Calculated properties

r²SCAN gives YLi$_{2}$AtO$_{6}$ [R$\bar{3}$, no. 148] a Li–O nearest-neighbor distance of 1.96 angstrom, an At–O nearest-neighbor distance of 1.99 angstrom and an Y–O nearest-neighbor distance of 2.27 angstrom. r²SCAN+U predicts that MnKP$_{4}$O$_{12}$ [C2/m, no. 12] has a P–O nearest-neighbor distance of 1.46 angstrom, a Mn–O nearest-neighbor distance of 1.90 angstrom and a K–O nearest-neighbor distance of 2.74 angstrom. r²SCAN predicts that cristobalite-type boron arsenate has a B–O nearest-neighbor distance of 1.47 angstrom and an As–O nearest-neighbor distance of 1.69 angstrom. r²SCAN predicts that Pd$_{6}$GeSb [P4/mmm, no. 123] has a Pd–Ge nearest-neighbor distance of 2.75 angstrom, a shortest Pd–Pd distance of 2.75 angstrom and a Pd–Sb nearest-neighbor distance of 2.81 angstrom. r²SCAN predicts that MoRh2 [Cmcm] has a shortest Rh–Rh distance of 2.68 angstrom and a Mo–Rh nearest-neighbor distance of 2.70 angstrom. r²SCAN gives ZnAl2SiO6 [C2/c] a Si–O nearest-neighbor distance of 1.59 angstrom, an Al–O nearest-neighbor distance of 1.71 angstrom and a Zn–O nearest-neighbor distance of 1.96 angstrom. r²SCAN gives Pb2(BO3)Br [P321] a B–O nearest-neighbor distance of 1.38 angstrom, a Pb–O nearest-neighbor distance of 2.31 angstrom and a B–Br nearest-neighbor distance of 3.39 angstrom. r²SCAN predicts that InPt$_{3}$Sc$_{2}$ [P$\bar{3}$m1, no. 164] has a Sc–Pt nearest-neighbor distance of 2.78 angstrom and a Pt–In nearest-neighbor distance of 2.80 angstrom. r²SCAN+rVV10 predicts that SrYInCl6 [P-31c] has an Y–Cl nearest-neighbor distance of 2.64 angstrom, a Sr–Cl nearest-neighbor distance of 2.89 angstrom and an In–Cl nearest-neighbor distance of 3.15 angstrom. r²SCAN predicts that Lu$_{2}$KF$_{7}$ [Cmmm, no. 65] has a Lu–F nearest-neighbor distance of 2.13 angstrom and a K–F nearest-neighbor distance of 2.95 angstrom. r²SCAN+rVV10 gives germanium(IV) chloride (GeCl$_{4}$) [P2$_{1}$/c, no. 14] a Ge–Cl nearest-neighbor distance of 2.11 angstrom. r²SCAN+rVV10 gives PuLiBr$_{6}$ [C2/m, no. 12] a Pu–Br nearest-neighbor distance of 2.66 angstrom and a Li–Br nearest-neighbor distance of 2.67 angstrom. r²SCAN+rVV10 gives PaRb$_{3}$Sb$_{3}$Se$_{8}$ [R$\bar{3}$m, no. 166] a Pa–Se nearest-neighbor distance of 2.87 angstrom, a Sb–Se nearest-neighbor distance of 2.89 angstrom and a Rb–Se nearest-neighbor distance of 3.41 angstrom. r²SCAN gives Sc$_{3}$Cu$_{2}$KSe$_{6}$ [C2/m, no. 12] a Cu–Se nearest-neighbor distance of 2.41 angstrom, a Sc–Se nearest-neighbor distance of 2.67 angstrom and a K–Se nearest-neighbor distance of 3.56 angstrom. r²SCAN predicts that ZrGe$_{3}$ [Cmcm, no. 63] has a shortest Ge–Ge distance of 2.46 angstrom and a Zr–Ge nearest-neighbor distance of 2.82 angstrom. r²SCAN+rVV10 gives RbYSeS [P63mc] an Y–S nearest-neighbor distance of 2.78 angstrom, an Y–Se nearest-neighbor distance of 2.87 angstrom and a Rb–S nearest-neighbor distance of 3.32 angstrom. r²SCAN+rVV10 gives Bi$_{3}$Mg$_{4}$ [I$\bar{4}$3d, no. 220] a Mg–Bi nearest-neighbor distance of 3.09 angstrom. r²SCAN+rVV10 gives Cu2HgSnTe2Se2 [C2] a Cu–Se nearest-neighbor distance of 2.40 angstrom, a Cu–Te nearest-neighbor distance of 2.57 angstrom, a Sn–Se nearest-neighbor distance of 2.60 angstrom and a Hg–Se nearest-neighbor distance of 2.70 angstrom. r²SCAN gives Pd3Cd2In2 [R-3m] a Pd–In nearest-neighbor distance of 2.69 angstrom and a Pd–Cd nearest-neighbor distance of 2.78 angstrom. r²SCAN predicts that GaNi$_{4}$Sc$_{2}$Ge$_{3}$ [P$\bar{4}$m2, no. 115] has a Ni–Ge nearest-neighbor distance of 2.25 angstrom, a Ni–Ga nearest-neighbor distance of 2.36 angstrom and a Sc–Ni nearest-neighbor distance of 2.94 angstrom. r²SCAN+rVV10 predicts that Ca2PbGeCl8 [P2/m] has a Ge–Cl nearest-neighbor distance of 2.67 angstrom, a Ca–Cl nearest-neighbor distance of 2.73 angstrom and a Pb–Cl nearest-neighbor distance of 2.86 angstrom. r²SCAN predicts that NpTlRb$_{2}$O$_{6}$ [I4/mmm, no. 139] has a Np–O nearest-neighbor distance of 1.93 angstrom, a Tl–O nearest-neighbor distance of 2.02 angstrom and a Rb–O nearest-neighbor distance of 3.07 angstrom. r²SCAN+rVV10 gives Cs6AtBr5 [C2/m] a Cs–Br nearest-neighbor distance of 3.52 angstrom and a Cs–At nearest-neighbor distance of 3.81 angstrom. r²SCAN predicts that NiY$_{6}$As$_{2}$ [P$\bar{6}$2m, no. 189] has an Y–Ni nearest-neighbor distance of 2.81 angstrom and an Y–As nearest-neighbor distance of 3.08 angstrom. r²SCAN predicts that RhFr$_{3}$F$_{7}$ [P4/mbm, no. 127] has a Rh–F nearest-neighbor distance of 1.90 angstrom and a Fr–F nearest-neighbor distance of 3.04 angstrom. r²SCAN predicts that Co2AsP [Pmc21] has a Co–P nearest-neighbor distance of 2.17 angstrom and a Co–As nearest-neighbor distance of 2.29 angstrom. r²SCAN predicts that InCo$_{4}$Hf$_{5}$ [P4/mmm, no. 123] has a Hf–Co nearest-neighbor distance of 2.73 angstrom and a Hf–In nearest-neighbor distance of 3.15 angstrom. r²SCAN predicts that TiSrTeO$_{6}$ [P312, no. 149] has a Te–O nearest-neighbor distance of 1.93 angstrom, a Ti–O nearest-neighbor distance of 1.97 angstrom and a Sr–O nearest-neighbor distance of 2.55 angstrom. r²SCAN gives CuAgY$_{2}$O$_{4}$ [P$\bar{6}$m2, no. 187] a Cu–O nearest-neighbor distance of 1.81 angstrom, an Ag–O nearest-neighbor distance of 2.06 angstrom and an Y–O nearest-neighbor distance of 2.28 angstrom. r²SCAN+rVV10 predicts that Ce2AgBr8 [C2/m] has an Ag–Br nearest-neighbor distance of 2.70 angstrom and a Ce–Br nearest-neighbor distance of 2.89 angstrom. r²SCAN+rVV10 gives PdRh3Te8 [C2/m] a Rh–Te nearest-neighbor distance of 2.64 angstrom and a Pd–Te nearest-neighbor distance of 2.69 angstrom. r²SCAN+U+rVV10 predicts that TiSrCsI$_{6}$ [P1, no. 1] has a Ti–I nearest-neighbor distance of 2.82 angstrom, a Sr–I nearest-neighbor distance of 3.29 angstrom and a Cs–I nearest-neighbor distance of 3.64 angstrom.